DFT results

MoWFe₄Pt₆ (space group I4/mmm) | r²SCAN (remark: another spin order may be lower) | total magnetization per formula unit: 14.31 μ_B
TiAs2-type HfSb₂ | r²SCAN | total spin moment: 0.00 μB per formula unit